Calculated properties

## chalcopyrite copper iron sulfide
HSEsol results
highest phonon at Γ with LO-TO splitting: 405 cm⁻¹

## PtSe2 (platinum diselenide) (space group P-3m1, No. 164)
revPBE results
remark: it relaxed far from the starting structure
highest phonon at Γ with LO-TO splitting: 220 cm⁻¹

## ilmenite cobalt metatitanate
HSE06+D3 results
remark: D3 may have made this false
highest phonon at Γ with LO-TO splitting: 790 cm⁻¹